DFT results

crystal, symmetry, functional, remark, highest Γ-point phonon frequency [1/cm]
InLiTe2, Pna21, r²SCAN+rVV10, without LO-TO splitting, 330
Ba2In2O5, P4/mmm, AM05, without LO-TO splitting, 690